First-principles data

Within r2SCAN+rVV10, Eu₄OCl₆ [P6₃mc] (T = 300 K) is found to have a lattice thermal conductivity of 0.89 W/(m K), a kL (no isotope scattering) of 0.90 W/(m K), a phonon thermal conductivity for a grain size of 100 nm of 0.69 W/(m K), a phononic thermal diffusivity of 0.56 mm²/s, a constant-volume heat capacity of 1.61 MJ/(m³ K) and a heat-capacity-weighted phonon–phonon linewidth in per cent of frequency of 4.0.
Ir₃Si₄ [Pnma] (T = 300 K) was studied in r²SCAN (remark: metallic, and in good metals electrons carry most of the heat; the lattice part leaves out scattering by electrons, so may be too high), where its lattice thermal conductivity equals 8.5 W/(m K), its kL (no isotope scattering) equals 8.6 W/(m K), its phonon thermal conductivity for a grain size of 100 nm equals 5.3 W/(m K), its phononic thermal diffusivity equals 3.5 mm²/s, its constant-volume heat capacity equals 2.47 MJ/(m³ K) and its heat-capacity-weighted phonon–phonon linewidth in per cent of frequency equals 1.0.
Sr₂GeAsN [P2₁/m] (T = 600 K) was studied in r²SCAN, where its lattice thermal conductivity along the a axis equals 1.2 W/(m K), its κL along b equals 1.6 W/(m K) and its lattice thermal conductivity along the c axis equals 1.1 W/(m K).
W₂SeS₃ [P6̄m2] (T = 600 K) was studied in r2SCAN+rVV10, where its lattice thermal conductivity along the a axis equals 72 W/(m K), its κL along b equals 72 W/(m K) and its lattice thermal conductivity along the c axis equals 0.67 W/(m K).
Within r²SCAN, NaTbGeO₄ [Pnma] (T = 300 K) is found to have a lattice thermal conductivity along the a axis of 3.4 W/(m K), a κL along b of 5.3 W/(m K) and a lattice thermal conductivity along the c axis of 3.9 W/(m K).
InGaN₂ [Pmc2₁] (T = 600 K) was studied in r²SCAN, where its lattice thermal conductivity along the a axis equals 37 W/(m K), its κL along b equals 26 W/(m K) and its lattice thermal conductivity along the c axis equals 30 W/(m K).
hexagonal La₂O₃ [P3̄m1] (T = 300 K) was studied in r²SCAN, where its lattice thermal conductivity along the a axis equals 4.1 W/(m K), its κL along b equals 4.1 W/(m K) and its lattice thermal conductivity along the c axis equals 4.0 W/(m K).
Na₂ZnB₆O₁₁ [C2/c] (T = 300 K) was studied in r²SCAN, where its κL along b equals 1.1 W/(m K) and its lattice thermal conductivity along the c axis equals 1.3 W/(m K).
Zn₃Se₂S [Cc] (T = 600 K) was studied in r²SCAN, where its lattice thermal conductivity equals 6.5 W/(m K), its kL (no isotope scattering) equals 6.6 W/(m K), its phonon thermal conductivity for a grain size of 100 nm equals 3.4 W/(m K), its phononic thermal diffusivity equals 3.4 mm²/s, its constant-volume heat capacity equals 1.88 MJ/(m³ K) and its heat-capacity-weighted phonon–phonon linewidth in per cent of frequency equals 3.2.
Cs2TiCl6 [Fm-3m] (at 300 K) was studied in r2SCAN+rVV10, where its lattice thermal conductivity equals 0.84 W/(m K), its kL (no isotope scattering) equals 0.85 W/(m K), its phonon thermal conductivity for a grain size of 100 nm equals 0.68 W/(m K), its phononic thermal diffusivity equals 0.62 mm²/s, its constant-volume heat capacity equals 1.35 MJ/(m³ K) and its heat-capacity-weighted phonon–phonon linewidth in per cent of frequency equals 4.1.
AgGaO2 [Pna21] (at 300 K) was studied in r²SCAN, where its lattice thermal conductivity equals 0.88 W/(m K), its kL (no isotope scattering) equals 0.89 W/(m K), its phonon thermal conductivity for a grain size of 100 nm equals 0.84 W/(m K), its phononic thermal diffusivity equals 0.36 mm²/s, its constant-volume heat capacity equals 2.46 MJ/(m³ K) and its heat-capacity-weighted phonon–phonon linewidth in per cent of frequency equals 6.8.
Within r2SCAN+U, Ba4Mn2O7 [Cmce] (at 600 K) is found to have a lattice thermal conductivity along the a axis of 2.3 W/(m K), a κL along b of 2.6 W/(m K) and a lattice thermal conductivity along the c axis of 2.7 W/(m K).
Ba₂WS₅ [I4mm] (T = 300 K) was studied in r2SCAN+rVV10, where its lattice thermal conductivity equals 1.0 W/(m K), its kL (no isotope scattering) equals 1.0 W/(m K), its phonon thermal conductivity for a grain size of 100 nm equals 0.81 W/(m K), its phononic thermal diffusivity equals 0.74 mm²/s, its constant-volume heat capacity equals 1.41 MJ/(m³ K) and its heat-capacity-weighted phonon–phonon linewidth in per cent of frequency equals 5.1.
CrS₂ [R3m] (T = 300 K) was studied in r2SCAN+rVV10, where its lattice thermal conductivity equals 49 W/(m K), its kL (no isotope scattering) equals 51 W/(m K), its phonon thermal conductivity for a grain size of 100 nm equals 24 W/(m K), its phononic thermal diffusivity equals 24 mm²/s, its constant-volume heat capacity equals 2.07 MJ/(m³ K) and its heat-capacity-weighted phonon–phonon linewidth in per cent of frequency equals 0.31.
Ba₂MnHfSe₅ [Cmc2₁] (T = 300 K) was studied in r2SCAN+rVV10, where its lattice thermal conductivity equals 1.2 W/(m K), its kL (no isotope scattering) equals 1.2 W/(m K), its phonon thermal conductivity for a grain size of 100 nm equals 0.93 W/(m K), its phononic thermal diffusivity equals 0.84 mm²/s, its constant-volume heat capacity equals 1.43 MJ/(m³ K) and its heat-capacity-weighted phonon–phonon linewidth in per cent of frequency equals 2.6.
Within r²SCAN, Li2PO2N [Cmc21] (at 600 K) is found to have a lattice thermal conductivity along the a axis of 6.5 W/(m K), a κL along b of 7.7 W/(m K) and a lattice thermal conductivity along the c axis of 11 W/(m K).
Sr2MnMoO6 [P21/c] (at 300 K) was studied in r2SCAN+U, where its lattice thermal conductivity along the a axis equals 2.5 W/(m K), its κL along b equals 2.4 W/(m K) and its lattice thermal conductivity along the c axis equals 2.6 W/(m K).
Within r²SCAN, La₂CuP₂O [C2/m] (T = 600 K) is found to have a lattice thermal conductivity along the a axis of 1.8 W/(m K), a κL along b of 3.6 W/(m K) and a lattice thermal conductivity along the c axis of 2.0 W/(m K).
Cu₆MnTaSe₈ [F4̄3m] (T = 300 K) was studied in r²SCAN, where its lattice thermal conductivity equals 5.5 W/(m K), its kL (no isotope scattering) equals 5.6 W/(m K), its phonon thermal conductivity for a grain size of 100 nm equals 2.3 W/(m K), its phononic thermal diffusivity equals 3.1 mm²/s, its constant-volume heat capacity equals 1.75 MJ/(m³ K) and its heat-capacity-weighted phonon–phonon linewidth in per cent of frequency equals 2.8.
Within r²SCAN, RbScO2 [R-3m] (at 300 K) is found to have a lattice thermal conductivity along the a axis of 9.9 W/(m K), a κL along b of 9.9 W/(m K) and a lattice thermal conductivity along the c axis of 6.1 W/(m K).
Within r²SCAN, Na₆CdO₄ [P4₂/nmc] (T = 300 K) is found to have a lattice thermal conductivity of 3.4 W/(m K), a kL (no isotope scattering) of 3.5 W/(m K), a phonon thermal conductivity for a grain size of 100 nm of 2.4 W/(m K), a phononic thermal diffusivity of 1.4 mm²/s, a constant-volume heat capacity of 2.53 MJ/(m³ K) and a heat-capacity-weighted phonon–phonon linewidth in per cent of frequency of 4.0.
Within r²SCAN, SrGeO₃ [P2₁2₁2₁] (T = 300 K) is found to have a lattice thermal conductivity of 1.9 W/(m K), a kL (no isotope scattering) of 1.9 W/(m K), a phonon thermal conductivity for a grain size of 100 nm of 1.5 W/(m K), a phononic thermal diffusivity of 0.87 mm²/s, a constant-volume heat capacity of 2.13 MJ/(m³ K) and a heat-capacity-weighted phonon–phonon linewidth in per cent of frequency of 4.1.
Within r²SCAN, GdInO3 [Pnma] (at 300 K) is found to have a lattice thermal conductivity along the a axis of 1.9 W/(m K), a κL along b of 1.8 W/(m K) and a lattice thermal conductivity along the c axis of 1.7 W/(m K).
Within r2SCAN+rVV10, NaBaBi [P6̄2m] (T = 600 K) is found to have a lattice thermal conductivity along the a axis of 0.83 W/(m K), a κL along b of 0.83 W/(m K) and a lattice thermal conductivity along the c axis of 1.1 W/(m K).
Within r2SCAN+rVV10, GeSbP [Pm] (at 600 K) is found to have a lattice thermal conductivity of 4.9 W/(m K), a kL (no isotope scattering) of 5.0 W/(m K), a phonon thermal conductivity for a grain size of 100 nm of 3.1 W/(m K), a phononic thermal diffusivity of 3.1 mm²/s, a constant-volume heat capacity of 1.59 MJ/(m³ K) and a heat-capacity-weighted phonon–phonon linewidth in per cent of frequency of 1.3.
Cu2SiTe3 [Cc] (at 300 K) was studied in r2SCAN+rVV10, where its lattice thermal conductivity along the a axis equals 7.2 W/(m K), its κL along b equals 6.8 W/(m K) and its lattice thermal conductivity along the c axis equals 7.0 W/(m K).
Within r2SCAN+rVV10, Ba₃LaInSe₆ [R3̄c] (T = 600 K) is found to have a lattice thermal conductivity of 0.74 W/(m K), a kL (no isotope scattering) of 0.74 W/(m K), a phonon thermal conductivity for a grain size of 100 nm of 0.66 W/(m K), a phononic thermal diffusivity of 0.55 mm²/s, a constant-volume heat capacity of 1.35 MJ/(m³ K) and a heat-capacity-weighted phonon–phonon linewidth in per cent of frequency of 5.0.
BaSb₂O₄ [C2/m] (T = 300 K) was studied in r2SCAN+rVV10, where its lattice thermal conductivity equals 3.0 W/(m K), its kL (no isotope scattering) equals 3.0 W/(m K), its phonon thermal conductivity for a grain size of 100 nm equals 2.4 W/(m K), its phononic thermal diffusivity equals 1.8 mm²/s, its constant-volume heat capacity equals 1.66 MJ/(m³ K) and its heat-capacity-weighted phonon–phonon linewidth in per cent of frequency equals 3.7.
P₂Te₂O₉ [Cc] (T = 600 K) was studied in r²SCAN, where its lattice thermal conductivity equals 1.4 W/(m K), its kL (no isotope scattering) equals 1.4 W/(m K), its phonon thermal conductivity for a grain size of 100 nm equals 1.3 W/(m K), its phononic thermal diffusivity equals 0.51 mm²/s, its constant-volume heat capacity equals 2.75 MJ/(m³ K) and its heat-capacity-weighted phonon–phonon linewidth in per cent of frequency equals 5.6.
SrSc2O4 [Pnma] (at 600 K) was studied in r²SCAN, where its lattice thermal conductivity along the a axis equals 2.9 W/(m K), its κL along b equals 5.5 W/(m K) and its lattice thermal conductivity along the c axis equals 2.6 W/(m K).
TlSrF₅ [C2/c] (T = 300 K) was studied in r²SCAN, where its lattice thermal conductivity along the a axis equals 1.7 W/(m K), its κL along b equals 1.2 W/(m K) and its lattice thermal conductivity along the c axis equals 1.5 W/(m K).
Within r²SCAN, Mg₂Ge₃O₈ [C2/m] (T = 600 K) is found to have a lattice thermal conductivity along the a axis of 6.6 W/(m K), a κL along b of 8.7 W/(m K) and a lattice thermal conductivity along the c axis of 11 W/(m K).